Crystal & Space group & Theory & Result \\
\hline
Al11Os2W2 & P-1 & r²SCAN & spin polarization of the current (negative for minority spin) 0.0 %; minimum plasma energy ħω_p over all directions 1.22 eV; maximum plasma frequency over all directions 2.11 eV; product of bulk resistivity and electron mean free path 45.0 10⁻¹⁶ Ω m²; best-axis ρλ product 30.3 10⁻¹⁶ Ω m²; ρ × λ (worst-case axis) 76.6 10⁻¹⁶ Ω m² \\
MgHfBi & I4/mmm & r²SCAN & spin polarization of the current (negative for minority spin) 0.0 %; minimum plasma energy ħω_p over all directions 1.15 eV; maximum plasma frequency over all directions 5.41 eV; product of bulk resistivity and electron mean free path 17.7 10⁻¹⁶ Ω m²; best-axis ρλ product 12.1 10⁻¹⁶ Ω m²; ρ × λ (worst-case axis) 225.2 10⁻¹⁶ Ω m² \\
Y3H2S2 & R-3m & r²SCAN & spin polarization of the current (negative for minority spin) 0.0 % \\
YCBr & C2/m & r2SCAN+rVV10 & spin polarization of the current (negative for minority spin) 0.0 %; rms Fermi velocity 7.08 10⁵ m/s; product of bulk resistivity and electron mean free path 25.6 10⁻¹⁶ Ω m²; best-axis ρλ product 13.6 10⁻¹⁶ Ω m²; maximum plasma frequency over all directions 5.25 eV; average basal-plane plasma frequency ω_pl 4.65 eV \\
Ca2PtZnGe2 & P-6m2 & r2SCAN+rVV10 & spin polarization of the current (negative for minority spin) -2 %; rms Fermi velocity 4.76 10⁵ m/s; minimum plasma energy ħω_p over all directions 2.38 eV; product of bulk resistivity and electron mean free path 15.6 10⁻¹⁶ Ω m²; best-axis ρλ product 12.7 10⁻¹⁶ Ω m²; ρ × λ (worst-case axis) 28.3 10⁻¹⁶ Ω m² \\
Pt5P2 & C2/c & r²SCAN & spin polarization of the current (negative for minority spin) 0.0 %; minimum plasma energy ħω_p over all directions 3.01 eV; maximum plasma frequency over all directions 3.85 eV; product of bulk resistivity and electron mean free path 18.5 10⁻¹⁶ Ω m²; best-axis ρλ product 15.1 10⁻¹⁶ Ω m²; ρ × λ (worst-case axis) 23.8 10⁻¹⁶ Ω m² \\
K3Pt2H8 & P4/mmm & r2SCAN+rVV10 & spin polarization of the current (negative for minority spin) 0.0 %; rms Fermi velocity 12.14 10⁵ m/s; minimum plasma energy ħω_p over all directions 0.18 eV; product of bulk resistivity and electron mean free path 65.2 10⁻¹⁶ Ω m²; best-axis ρλ product 21.8 10⁻¹⁶ Ω m²; ω_p,max 5.22 eV \\
AuBaSi & P6_3/mmc & r2SCAN+rVV10 & spin polarization of the current (negative for minority spin) 0.0 %; rms Fermi velocity 5.72 10⁵ m/s; minimum plasma energy ħω_p over all directions 1.64 eV; product of bulk resistivity and electron mean free path 15.4 10⁻¹⁶ Ω m²; best-axis ρλ product 11.1 10⁻¹⁶ Ω m²; ρ × λ (worst-case axis) 65.1 10⁻¹⁶ Ω m² \\
Pb2AlHf6 & P-62m & r2SCAN+rVV10 & spin polarization of the current (negative for minority spin) 0.0 %; rms Fermi velocity 3.72 10⁵ m/s; minimum plasma energy ħω_p over all directions 1.96 eV; product of bulk resistivity and electron mean free path 23.3 10⁻¹⁶ Ω m²; best-axis ρλ product 11.3 10⁻¹⁶ Ω m²; ρ × λ (worst-case axis) 49.8 10⁻¹⁶ Ω m² \\
AuMgSb & F-43m & r²SCAN & spin polarization of the current (negative for minority spin) 0.0 %; minimum plasma energy ħω_p over all directions 2.59 eV; maximum plasma frequency over all directions 2.59 eV; product of bulk resistivity and electron mean free path 51.6 10⁻¹⁶ Ω m²; best-axis ρλ product 51.6 10⁻¹⁶ Ω m²; ρ × λ (worst-case axis) 51.6 10⁻¹⁶ Ω m² \\
Nd2SbTe3 & Pccm & r2SCAN+rVV10 & spin polarization of the current (negative for minority spin) 0.0 %; rms Fermi velocity 13.12 10⁵ m/s; minimum plasma energy ħω_p over all directions 0.58 eV; product of bulk resistivity and electron mean free path 31.9 10⁻¹⁶ Ω m²; best-axis ρλ product 20.5 10⁻¹⁶ Ω m²; maximum plasma frequency over all directions 5.92 eV \\
AlYGe & Cmcm & r²SCAN & spin polarization of the current (negative for minority spin) 0.0 %; minimum plasma energy ħω_p over all directions 3.38 eV; maximum plasma frequency over all directions 4.76 eV; product of bulk resistivity and electron mean free path 21.1 10⁻¹⁶ Ω m²; ρλ product along the best axis 15.3 10⁻¹⁶ Ω m²; ρ × λ (worst-case axis) 30.0 10⁻¹⁶ Ω m² \\
RhHf3N & Cmcm & r²SCAN & spin polarization of the current (negative for minority spin) 0.0 %; minimum plasma energy ħω_p over all directions 2.22 eV; maximum plasma frequency over all directions 3.80 eV; product of bulk resistivity and electron mean free path 20.1 10⁻¹⁶ Ω m²; best-axis ρλ product 13.2 10⁻¹⁶ Ω m²; ρ × λ (worst-case axis) 39.4 10⁻¹⁶ Ω m² \\
PbCaLi & P-6m2 & r²SCAN & spin polarization of the current (negative for minority spin) 0.0 % \\
In6Pd6Pr & P6/mmm & r2SCAN+rVV10 & spin polarization of the current (negative for minority spin) 0.0 %; rms Fermi velocity 4.66 10⁵ m/s; minimum plasma energy ħω_p over all directions 3.04 eV; product of bulk resistivity and electron mean free path 21.5 10⁻¹⁶ Ω m²; best-axis ρλ product 17.3 10⁻¹⁶ Ω m²; ρ × λ (worst-case axis) 24.5 10⁻¹⁶ Ω m² \\
CuCaO3 & Pm-3m & r²SCAN & spin polarization of the current (negative for minority spin) -6 %; minimum plasma energy ħω_p over all directions 5.01 eV; maximum plasma frequency over all directions 5.01 eV; product of bulk resistivity and electron mean free path 10.3 10⁻¹⁶ Ω m²; best-axis ρλ product 10.3 10⁻¹⁶ Ω m²; ρ × λ (worst-case axis) 10.3 10⁻¹⁶ Ω m² \\
CuZr3Te6 & P21/m & GGA-PBEsol & spin polarization of the current (negative for minority spin) 0.0 % \\
V3AsN & Cmcm & r2SCAN+rVV10 & spin polarization of the current (negative for minority spin) 0.0 %; rms Fermi velocity 2.66 10⁵ m/s; minimum plasma energy ħω_p over all directions 2.86 eV; product of bulk resistivity and electron mean free path 14.8 10⁻¹⁶ Ω m²; best-axis ρλ product 13.7 10⁻¹⁶ Ω m²; ρ × λ (worst-case axis) 16.8 10⁻¹⁶ Ω m² \\
ThCr2Si2-type Ni2LaAs2 & - & r²SCAN & spin polarization of the current (negative for minority spin) 0.0 %; minimum plasma energy ħω_p over all directions 4.04 eV; maximum plasma frequency over all directions 4.65 eV; product of bulk resistivity and electron mean free path 13.9 10⁻¹⁶ Ω m²; best-axis ρλ product 12.2 10⁻¹⁶ Ω m²; ρ × λ (worst-case axis) 14.8 10⁻¹⁶ Ω m² \\
LiAu2Ga & P4/mmm & r²SCAN & spin polarization of the current (negative for minority spin) 0.0 %; minimum plasma energy ħω_p over all directions 7.16 eV; maximum plasma frequency over all directions 8.32 eV; product of bulk resistivity and electron mean free path 9.2 10⁻¹⁶ Ω m²; best-axis ρλ product 8.5 10⁻¹⁶ Ω m²; ρ × λ (worst-case axis) 11.0 10⁻¹⁶ Ω m² \\
TiP-type zirconium monoarsenide & - & r²SCAN & spin polarization of the current (negative for minority spin) 0.0 %; minimum plasma energy ħω_p over all directions 2.33 eV; maximum plasma frequency over all directions 3.22 eV; product of bulk resistivity and electron mean free path 27.2 10⁻¹⁶ Ω m²; best-axis ρλ product 23.7 10⁻¹⁶ Ω m²; ρ × λ (worst-case axis) 38.5 10⁻¹⁶ Ω m² \\
Hg2Rb & Imma & r²SCAN & spin polarization of the current (negative for minority spin) 0.0 % \\
Pt7Pr5Sr2 & Cmcm & r2SCAN+rVV10 & spin polarization of the current (negative for minority spin) 0.0 %; rms Fermi velocity 4.97 10⁵ m/s; minimum plasma energy ħω_p over all directions 0.96 eV; product of bulk resistivity and electron mean free path 19.3 10⁻¹⁶ Ω m²; best-axis ρλ product 13.2 10⁻¹⁶ Ω m²; ρ × λ (worst-case axis) 186.6 10⁻¹⁶ Ω m² \\
Pb2Al6Mg3C5 & P-3m1 & r2SCAN+rVV10 & spin polarization of the current (negative for minority spin) 0.0 %; rms Fermi velocity 13.05 10⁵ m/s; minimum plasma energy ħω_p over all directions 0.55 eV; product of bulk resistivity and electron mean free path 26.9 10⁻¹⁶ Ω m²; best-axis ρλ product 18.1 10⁻¹⁶ Ω m²; maximum plasma frequency over all directions 6.20 eV \\
Au2Sr3Te2 & R-3m & r²SCAN & spin polarization of the current (negative for minority spin) 0.0 %; minimum plasma energy ħω_p over all directions 0.02 eV; maximum plasma frequency over all directions 2.42 eV; product of bulk resistivity and electron mean free path 111.1 10⁻¹⁶ Ω m²; best-axis ρλ product 74.0 10⁻¹⁶ Ω m²; v_F 8.65 10⁵ m/s \\
HgInSb & P63/mmc & r2SCAN+rVV10 & spin polarization of the current (negative for minority spin) 0.0 % \\
CdZr3 & Pm-3m & r²SCAN & spin polarization of the current (negative for minority spin) 0.0 %; minimum plasma energy ħω_p over all directions 3.25 eV; maximum plasma frequency over all directions 3.25 eV; product of bulk resistivity and electron mean free path 18.4 10⁻¹⁶ Ω m²; best-axis ρλ product 18.4 10⁻¹⁶ Ω m²; ρ × λ (worst-case axis) 18.4 10⁻¹⁶ Ω m² \\
Re2Y2C3 & C2/m & r²SCAN & spin polarization of the current (negative for minority spin) 0.0 %; minimum plasma energy ħω_p over all directions 2.51 eV; maximum plasma frequency over all directions 4.04 eV; product of bulk resistivity and electron mean free path 20.3 10⁻¹⁶ Ω m²; best-axis ρλ product 15.6 10⁻¹⁶ Ω m²; ρ × λ (worst-case axis) 32.8 10⁻¹⁶ Ω m² \\
KSrBi2O6 & I-42m & r²SCAN & spin polarization of the current (negative for minority spin) 0.0 %; minimum plasma energy ħω_p over all directions 3.44 eV; maximum plasma frequency over all directions 3.91 eV; product of bulk resistivity and electron mean free path 35.6 10⁻¹⁶ Ω m²; best-axis ρλ product 31.8 10⁻¹⁶ Ω m²; ρ × λ (worst-case axis) 37.9 10⁻¹⁶ Ω m² \\
Al5Mg2Li4H5 & R-3m & r2SCAN+rVV10 & spin polarization of the current (negative for minority spin) 0.0 %; rms Fermi velocity 8.10 10⁵ m/s; minimum plasma energy ħω_p over all directions 0.61 eV; product of bulk resistivity and electron mean free path 18.1 10⁻¹⁶ Ω m²; best-axis ρλ product 12.2 10⁻¹⁶ Ω m²; ρ × λ (worst-case axis) 534.0 10⁻¹⁶ Ω m² \\
Zn3Sc & P6_3/mmc & r2SCAN+rVV10 & spin polarization of the current (negative for minority spin) 0.0 %; rms Fermi velocity 5.82 10⁵ m/s; minimum plasma energy ħω_p over all directions 4.58 eV; product of bulk resistivity and electron mean free path 13.3 10⁻¹⁶ Ω m²; best-axis ρλ product 11.4 10⁻¹⁶ Ω m²; ρ × λ (worst-case axis) 14.5 10⁻¹⁶ Ω m² \\
Nb3HTe2 & Imm2 & r2SCAN+rVV10 & spin polarization of the current (negative for minority spin) 0.0 %; rms Fermi velocity 3.99 10⁵ m/s; minimum plasma energy ħω_p over all directions 1.42 eV; product of bulk resistivity and electron mean free path 20.1 10⁻¹⁶ Ω m²; best-axis ρλ product 14.1 10⁻¹⁶ Ω m²; ρ × λ (worst-case axis) 73.9 10⁻¹⁶ Ω m² \\